Simulation summary

crystal & space group & case & theory & remark & absolute Seebeck coefficient S(T = 600 K) at doping level N = 1e+18 cm⁻³ [μV/K] & absolute Seebeck coefficient S(T = 600 K) at doping level N = 1e+19 cm⁻³ [μV/K] & absolute Seebeck coefficient S(T = 600 K) at doping level N = 1e+20 cm⁻³ [μV/K] & absolute Seebeck coefficient S(T = 600 K) at doping level N = 1e+21 cm⁻³ [μV/K] \\
\hline
monoclinic C$_{16}$H$_{16}$CdO$_{10}$S & C2, no. 5 & free holes & HSE06 + spin-orbit coupling & The holes are so heavy that they may hop rather than move in bands, which the calculation assumes & 732 & 533 & 333 & 118 \\
orthorhombic Mg$_7$SiN$_6$ & Ibam, no. 72 & free holes & HSE06 + spin-orbit coupling & - & 648 & 450 & 263 & 125 \\